DFT results

sulvanite-type Cu3TaS4 in P-43m | AMSET without the carriers' screening of phonons (r²SCAN's bands fitted to HSE06's, with spin-orbit coupling) | mobility of holes at 600 K by AMSET 59 cm²/(V s) | peak power factor with holes at 600 K by AMSET 31.3 μW/(cm K²) | Seebeck coefficient with 10¹⁹ holes per cm³ at 600 K by AMSET 498 μV/K | peak figure of merit with holes at 600 K for an assumed lattice 1.09 | mobility of holes at 600 K by AMSET along the second-best axis 59 cm²/(V s) | rate at which polar phonons scatter holes in the pure crystal at 600 K 26.1 per ps